First-principles data

- hexagonal niobium (space group P63/mmc, hexagonal): DFT (r2SCAN) elastic constant (C11) 238 GPa, elastic constant (C12) 157 GPa, elastic constant (C13) 133 GPa, elastic constant (C33) 254 GPa, elastic constant (C44) 43.7 GPa
- orthorhombic La2TiVN5 (space group Cmc21, orthorhombic): DFT (r2SCAN) elastic constant (C44) 74.1 GPa, elastic constant (C55) 54.3 GPa, elastic constant (C66) 82.1 GPa
- tetragonal Cu9SbAs2S12 (space group I-42m, tetragonal): DFT (r2SCAN) elastic constant (C11) 108 GPa, elastic constant (C12) 65.6 GPa, elastic constant (C13) 66.6 GPa, elastic constant (C33) 107 GPa, elastic constant (C44) 46.5 GPa, elastic constant (C66) 46.6 GPa
- rhombohedral BaPdPtSn (space group R3m, rhombohedral): DFT (r2SCAN) elastic constant (C11) 134 GPa, elastic constant (C12) 64.7 GPa, elastic constant (C13) 33.0 GPa, elastic constant (C33) 86.4 GPa, elastic constant (C44) 15.2 GPa, elastic constant (C14) -2.3 GPa
- BaGa2Si2 (space group Cmcm): DFT (r2SCAN) elastic constant (C11) 107 GPa, elastic constant (C12) 33.1 GPa, elastic constant (C13) 37.1 GPa, elastic constant (C22) 128 GPa, elastic constant (C23) 28.6 GPa, elastic constant (C33) 98.5 GPa
- rhombohedral zinc cyanamide (space group R-3m, rhombohedral): DFT (r2SCAN) elastic constant (C11) 161 GPa, elastic constant (C12) 72.0 GPa, elastic constant (C13) 83.0 GPa, elastic constant (C33) 421 GPa, elastic constant (C44) 10.6 GPa, elastic constant (C14) 0.3 GPa
- monoclinic BiTa3O9 (space group P21/m, monoclinic): DFT (r2SCAN) elastic constant (C44) 58.1 GPa, elastic constant (C55) 106 GPa, elastic constant (C66) 75.5 GPa, elastic constant (C15) 5.1 GPa, elastic constant (C25) 21.4 GPa, elastic constant (C35) 9.9 GPa
- orthorhombic Ca2InAlS5 (space group Cmc21, orthorhombic): DFT (r2SCAN) elastic constant (C11) 131 GPa, elastic constant (C12) 34.0 GPa, elastic constant (C13) 21.3 GPa, elastic constant (C22) 66.8 GPa, elastic constant (C23) 45.6 GPa, elastic constant (C33) 55.5 GPa
- triclinic C12H12CdCl2N2O2 (space group P-1, triclinic): r2SCAN+rVV10 elastic constant (C45) -2.0 GPa, elastic constant (C46) -7.8 GPa, elastic constant (C56) -1.9 GPa
- LiCaP (space group Pnma): DFT (r2SCAN) elastic constant (C11) 121 GPa, elastic constant (C12) 22.6 GPa, elastic constant (C13) 19.8 GPa, elastic constant (C22) 124 GPa, elastic constant (C23) 43.0 GPa, elastic constant (C33) 63.4 GPa
- tetragonal ScGaMoO6 (space group P42nm, tetragonal): DFT (r2SCAN) elastic constant (C11) 258 GPa, elastic constant (C12) 176 GPa, elastic constant (C13) 138 GPa, elastic constant (C33) 434 GPa, elastic constant (C44) 74.1 GPa, elastic constant (C66) 182 GPa
- Ba8PdPt3 (space group R-3m): r2SCAN+rVV10 elastic constant (C11) 34.8 GPa, elastic constant (C12) 13.2 GPa, elastic constant (C13) 9.0 GPa, elastic constant (C33) 15.2 GPa, elastic constant (C44) 4.0 GPa, elastic constant (C14) 1.5 GPa
- monoclinic DyNi2B2 (space group C2/c, monoclinic): DFT (r2SCAN) elastic constant (C46) -19.1 GPa
- monoclinic Ba2LaTaO6 (space group C2/m, monoclinic): DFT (r2SCAN) elastic constant (C46) -10.1 GPa
- orthorhombic La2Pd3Al2 (space group Cmcm, orthorhombic): DFT (r2SCAN) elastic constant (C44) 12.2 GPa, elastic constant (C55) 55.2 GPa, elastic constant (C66) 3.6 GPa
- LiSrAlF6 (space group P21/c): DFT (r2SCAN) elastic constant (C44) 32.6 GPa, elastic constant (C55) 30.7 GPa, elastic constant (C66) 32.8 GPa, elastic constant (C15) -2.2 GPa, elastic constant (C25) -3.0 GPa, elastic constant (C35) 18.7 GPa